Formula  Symmetry  Functional  Result
K4PtP2S8  P-1  r²SCAN+rVV10  centroid of the occupied S 3p PDOS (E<sub>VBM</sub> = 0) -2.57 eV
CsSmMnSe<sub>3</sub>  Cmcm, No. 63  r²SCAN+rVV10  centroid of the occupied Se 4p PDOS (E<sub>VBM</sub> = 0) -1.87 eV
CsCuPuTe<sub>3</sub>  Cmcm, No. 63  r²SCAN+rVV10  centroid of the occupied Pu 5f PDOS (E<sub>VBM</sub> = 0) -1.32 eV; Te 5s PDOS per atom integrated over occupied states 1.7; centroid of the occupied Te 5s PDOS (E<sub>VBM</sub> = 0) -10.55 eV; Te 5p PDOS per atom integrated over occupied states 4.5; centroid of the occupied Te 5p PDOS (E<sub>VBM</sub> = 0) -2.02 eV
ordered SnTe<sub>0.2</sub>Se<sub>0.8</sub>  I4, No. 79  r²SCAN+rVV10  centroid of the occupied Te 5p PDOS (E<sub>VBM</sub> = 0) -3.21 eV; Se 4p PDOS per atom integrated over occupied states 4.5; centroid of the occupied Se 4p PDOS (E<sub>VBM</sub> = 0) -3.39 eV
rhombohedral UH2Cl2  R-3m  r²SCAN+rVV10  centroid of the occupied Cl 3p PDOS (E<sub>VBM</sub> = 0) -3.72 eV
K<sub>2</sub>CaGeCl<sub>6</sub>  R3, No. 146  r²SCAN+rVV10  centroid of the occupied Cl 3p PDOS (E<sub>VBM</sub> = 0) -2.18 eV
AgCuGa<sub>2</sub>Te<sub>2</sub>Se<sub>2</sub>  C2, No. 5  r²SCAN+rVV10  centroid of the occupied Se 4p PDOS (E<sub>VBM</sub> = 0) -3.56 eV
K<sub>7</sub>PaP<sub>4</sub>  Pmn2<sub>1</sub>, No. 31  r²SCAN+rVV10  centroid of the occupied P 3p PDOS (E<sub>VBM</sub> = 0) -0.75 eV
KNa<sub>2</sub>BiI<sub>6</sub>  C2, No. 5  r²SCAN+rVV10  centroid of the occupied I 5p PDOS (E<sub>VBM</sub> = 0) -0.97 eV
Cs<sub>2</sub>CeIn<sub>2</sub>As<sub>4</sub>  C2/m, No. 12  r²SCAN+rVV10  centroid of the occupied In 5s PDOS (E<sub>VBM</sub> = 0) -5.88 eV; In 5p PDOS per atom integrated over occupied states 1.7; As 4s PDOS per atom integrated over occupied states 1.6; centroid of the occupied As 4s PDOS (E<sub>VBM</sub> = 0) -9.78 eV; As 4p PDOS per atom integrated over occupied states 3.9; centroid of the occupied As 4p PDOS (E<sub>VBM</sub> = 0) -1.69 eV
MgIn<sub>2</sub>Te<sub>4</sub>  I-4, No. 82  r²SCAN+rVV10  centroid of the occupied Te 5p PDOS (E<sub>VBM</sub> = 0) -1.88 eV
SrLa<sub>2</sub>Te<sub>4</sub>  Imma, No. 74  r²SCAN+rVV10  centroid of the occupied Te 5p PDOS (E<sub>VBM</sub> = 0) -1.47 eV
KGe<sub>2</sub>SbBr<sub>8</sub>  P-1, No. 2  r²SCAN+rVV10  centroid of the occupied Sb 5s PDOS (E<sub>VBM</sub> = 0) -8.25 eV; Sb 5p PDOS per atom integrated over occupied states 2.1; Br 4p PDOS per atom integrated over occupied states 5.4; centroid of the occupied Br 4p PDOS (E<sub>VBM</sub> = 0) -2.42 eV
MgGaAs  C2, No. 5  r2SCAN  centroid of the occupied As 4p PDOS (E<sub>VBM</sub> = 0) -3.01 eV
Tl2AgInBr6  P21/c  r²SCAN+rVV10  centroid of the occupied In 5s PDOS (E<sub>VBM</sub> = 0) -6.06 eV; In 5p PDOS per atom integrated over occupied states 1.5; Br 4p PDOS per atom integrated over occupied states 5.4; centroid of the occupied Br 4p PDOS (E<sub>VBM</sub> = 0) -1.91 eV
Cs<sub>2</sub>GeTe<sub>4</sub>  Pnma, No. 62  r²SCAN+rVV10  centroid of the occupied Te 5s PDOS (E<sub>VBM</sub> = 0) -10.33 eV; Te 5p PDOS per atom integrated over occupied states 4.5; centroid of the occupied Te 5p PDOS (E<sub>VBM</sub> = 0) -1.73 eV
Cs6NiSi2S8  P-1  r²SCAN+rVV10  centroid of the occupied S 3p PDOS (E<sub>VBM</sub> = 0) -2.43 eV
La6CrSn2S14  P1  r2SCAN  centroid of the occupied Sn 5s PDOS (E<sub>VBM</sub> = 0) -9.67 eV; Sn 5p PDOS per atom integrated over occupied states 1.9; S 3p PDOS per atom integrated over occupied states 4.6; centroid of the occupied S 3p PDOS (E<sub>VBM</sub> = 0) -3.37 eV
AcHIBr  R3m  r²SCAN+rVV10  centroid of the occupied I 5p PDOS (E<sub>VBM</sub> = 0) -0.92 eV; Br 4p PDOS per atom integrated over occupied states 5.3; centroid of the occupied Br 4p PDOS (E<sub>VBM</sub> = 0) -1.85 eV
K<sub>2</sub>PuI<sub>4</sub>Br<sub>2</sub>  C2/m, No. 12  r²SCAN+U  centroid of the occupied I 5p PDOS (E<sub>VBM</sub> = 0) -1.19 eV; Br 4p PDOS per atom integrated over occupied states 5.4; centroid of the occupied Br 4p PDOS (E<sub>VBM</sub> = 0) -1.80 eV
Cs2NaInBr4  P2/m  r²SCAN+rVV10  centroid of the occupied Br 4p PDOS (E<sub>VBM</sub> = 0) -2.18 eV
Bi<sub>4</sub>As<sub>2</sub>S<sub>3</sub>  P-3m1, No. 164  r²SCAN+rVV10  centroid of the occupied As 4p PDOS (E<sub>VBM</sub> = 0) -2.14 eV; S 3p PDOS per atom integrated over occupied states 4.6; centroid of the occupied S 3p PDOS (E<sub>VBM</sub> = 0) -2.58 eV
Cu<sub>2</sub>InGaSe<sub>4</sub>  I-4, No. 82  r2SCAN  centroid of the occupied Ga 4s PDOS (E<sub>VBM</sub> = 0) -7.81 eV; Ga 4p PDOS per atom integrated over occupied states 1.7; Se 4p PDOS per atom integrated over occupied states 4.6; centroid of the occupied Se 4p PDOS (E<sub>VBM</sub> = 0) -3.75 eV
Cs<sub>2</sub>NaTlCl<sub>4</sub>  P2/m, No. 10  r²SCAN+rVV10  centroid of the occupied Cl 3p PDOS (E<sub>VBM</sub> = 0) -1.64 eV